DFT results

Compound; Method; γ_int [J m-2]
CoAl contact on Cd₂SeTe (110); r²SCAN; 1.23
CaGe contact on Ge (110); r²SCAN; 0.50
ZrVSi contact on AlN (000-1); r²SCAN; 1.91
Yb₃Si₅ contact on InGaAs₂ (001); r²SCAN; 0.19